Calculated properties

DFT-HSE06 run on Ta2Sn (P63/mmc) finished: E_f = 0.1 eV per atom
DFT-HSE06 run on Rh2CoAl4 (R-3m) finished: bulk modulus = 169 GPa
r2SCAN+rVV10 run on NaMgSbCl6 (P-31c) finished: EFG tensor eigenvalue Vzz for Cl = -8.93 ×10²¹ V/m², (Vxx − Vyy)/Vzz at the Cl site = 0.96, magnitude of the Cl quadrupole coupling constant = 17.6 MHz, highest Cl NQR frequency = 10.1 MHz
r2SCAN with HSE06 band edges run on zinc selenite (Pnma), V_O, site 8d at 0.19 0.08 0.37 (remark: further charges may be stable) finished: zero-phonon energy for hole capture at a centre of charge -2 = 2.86 eV, relaxation energy E_rel (hole capture, initial charge -2) = 1.29 eV, average phonon energy for hole capture in charge state -2 = 31 meV, Huang–Rhys factor S (lower bound, hole capture, q = -2) = 41.8, classical activation energy for non-radiative capture of a hole by the defect with charge -2 = 0.48 eV, vertical emission energy for radiative hole capture by the -2 state = 1.57 eV
G0W0 from r2SCAN run on cadmium metaarsenate (P-31m) finished: offset of the lowest direct bandgap above the fundamental bandgap in one-shot GW before excitonic corrections = 0.47 eV
DFT-r2SCAN run on Au5Zn2Al (Pbam) finished: CIE L* = 88, redness (a*) = 0.00, b* = 2, C*ab = 2
r2SCAN + spin-orbit coupling run on Cu7PSe6 (P213) finished: VB spin splitting = 6 meV, conduction-band spin splitting Δc = 0.00 meV
DFT-HSE06 run on PbZnF6 (R-3) finished: ε_inf = 2.46, refractive index n = 1.57, refractive index anisotropy (Δn) = 0.021, sub-bandgap reflectance = 0.049, electronic polarizability volume = 8.66 Å³ per formula unit
DFT-r2SCAN run on thortveitite-type Mg2As2O7 (C2/m) finished: stiffness coefficient c44 = 85.2 GPa, stiffness coefficient c55 = 58.1 GPa, stiffness coefficient c66 = 46.5 GPa, stiffness coefficient c15 = 17.9 GPa, stiffness coefficient c25 = 10.3 GPa, stiffness coefficient c35 = 4.8 GPa
DFT-HSE06 run on amorphous ZrO2, O vacancy (remark: this method failed its lab check; a learned potential made the glass) finished: site-to-site standard deviation of the ε(+2/-1) transition level relative to the valence band maximum = 0.09 eV
DFT-r2SCAN run on Ta5WAs2 (Immm) finished: shear modulus = 79.6 GPa, modulus of elasticity in tension = 211 GPa, Poisson's ratio = 0.32, density = 14.6 g cm⁻³, bulk modulus of elasticity = 195 GPa, Ranganathan–Ostoja-Starzewski anisotropy index = 0.30
DFT-r2SCAN run on BaMoTeO5F2 (P21/c) finished: EFG tensor eigenvalue Vzz for Ba = -7.40 ×10²¹ V/m², (Vxx − Vyy)/Vzz at the Ba site = 0.57, magnitude of the Ba quadrupole coupling constant = 42.2 MHz, highest Ba NQR frequency = 22.2 MHz, EFG tensor eigenvalue Vzz for Mo = 4.76 ×10²¹ V/m², (Vxx − Vyy)/Vzz at the Mo site = 0.65
DFT (LDA) run on In6P2As3Sb (P-4m2) (remark: without LO-TO splitting) finished: ω_max(Γ) = 312 cm^-1
DFT-r2SCAN run on TiSn7O16 (Immm) finished: ε_inf = 4.37, lattice contribution to the permittivity ε_latt = 11.4, refractive index n = 2.09, refractive index anisotropy (Δn) = 0.127, sub-bandgap reflectance = 0.125, electronic polarizability volume = 36.0 Å³ per formula unit
r2SCAN+rVV10 run on NaSr3Sb2H (Immm) finished: energy above the convex hull = 0.0 meV/atom, atomization energy per atom = 3.19 eV per atom, density = 4.30 g cm⁻³, formation energy with SOC = -1.067 eV per atom
DFT-r2SCAN run on ErNiSn (Pnma) (remark: metallic, and in good metals electrons carry most of the heat) finished: Pugh's ratio B/G = 2.15, longitudinal sound velocity vL = 4.12 km/s, transverse speed of sound = 2.21 km/s, average sound velocity = 2.47 km/s, Debye characteristic temperature = 272 K, κL,min = 0.65 W/mK
HSE06 + spin-orbit coupling run on Ba3SrCa2Te6 (C2/m), holes finished: Seebeck coefficient at 900 K and a carrier concentration of 1e+18 cm⁻³ = 609 μV/K, Seebeck coefficient at 900 K and a carrier concentration of 1e+19 cm⁻³ = 412 μV/K, Seebeck coefficient at 900 K and a carrier concentration of 1e+20 cm⁻³ = 222 μV/K, Seebeck coefficient at 900 K and a carrier concentration of 1e+21 cm⁻³ = 74 μV/K
DFT-r2SCAN run on Cr4Zn (I4/m) finished: lowest optical phonon frequency at Γ (imaginary shown as negative) = 186.8 cm^-1
r2SCAN with HSE06 band edges run on Ir3Ru/a-Al2O3 (remark: a learned potential made the glass; doubtful) finished: p-type barrier height = 3.373 eV
DFT-HSE06 run on hexagonal dilithium peroxide (P63/mmc), +0.75% uniaxial strain along [1-100] finished: optical absorption threshold at 10 per micron = 6.992 eV, R(589 nm) = 5.547 %, refractive index n (λ = 589 nm) = 1.616, Im(ñ) at 589 nm = 0.000, refractive index n (λ = 193 nm) = 1.783, Im(ñ) at 193 nm = 0.105
r2SCAN with HSE06 band edges run on TiSn2O4 (P42/mbc), N_O, site 8h at 0.1 0.62 0 (remark: further charges may be stable) finished: N_unpaired (q = 0) = 1, N_unpaired (q = -1) = 0.00
DFT-r2SCAN run on NiCuSn2 (P-3m1) finished: reflectance at 450 nm = 63 %, reflectance at 550 nm = 63 %, reflectance at 633 nm = 60 %, reflectance at 650 nm = 61 %
DFT-r2SCAN run on LaCuNb2O7Br (P4/mmm), (001) surface, ending in half a plane of CuBr over O finished: γ_surf = 0.4 J m⁻²
r2SCAN+rVV10 run on amorphous 37.4ZrO2-7La2O3-55.6TeO2 (mol%) (remark: a learned potential made the glass) finished: density = 5.47 g cm⁻³